Simulation summary

Zr2PtS4Se2 in P3m1 | MACE-MPA-0+D3(BJ) (machine-learned potential) | unit cell volume (Z = 1) 196.0 Å³ | volume per atom 21.77 Å³
NaNbO3 in R3c | PBE | unit cell volume (hexagonal axes) 370.8 Å³ | number of atoms in the cell 30
CaSn2I6 in No. 166 | rev-vdW-DF2 | unit cell volume (hexagonal axes) 1099 Å³ | number of atoms in the cell 27
La2Al2Br in No. 166 | PBE | unit cell volume (hexagonal axes, Z = 3) 416.2 Å³
Rb3PtMnO4 in No. 63 | PBE+U | unit cell volume 730.4 Å³ | number of atoms in the cell 36
HgB2S4 in No. 2 | r2SCAN+rVV10 | unit cell volume 151.7 Å³ | number of formula units Z 1
CoPtNi6Si8 in No. 6 | r2SCAN | unit cell volume 196.2 Å³ | number of atoms in the cell 16
CaCo2As2 in No. 139 | r2SCAN | unit cell volume 162.4 Å³ | number of formula units Z 2
Pd2AuZn6 in P-62m | PET-OMAD-S (machine-learned potential) | unit cell volume (Z = 1) 130.0 Å³
Ti5Fe in No. 123 | HSE06 | unit cell volume (Z = 1) 94.09 Å³ | volume per atom 15.68 Å³
Pd2CuAl in No. 139 | r2SCAN | unit cell volume (Z = 2) 108.6 Å³
KScTe2 in No. 164 | MS2 | unit cell volume (Z = 1) 130.9 Å³ | volume per atom 32.72 Å³
NiAgAl in No. 107 | PBEsol | unit cell volume (6 atoms) 81.34 Å³
CuSbAs2 in No. 122 | PBEsol | unit cell volume (Z = 4) 383.0 Å³
CaCu2Sn2 in No. 12 | r2SCAN | unit cell volume (Z = 2) 211.3 Å³ | volume per atom 21.13 Å³
Na4Ni3MnO8 in No. 12 | r2SCAN+U | unit cell volume (32 atoms) 318.4 Å³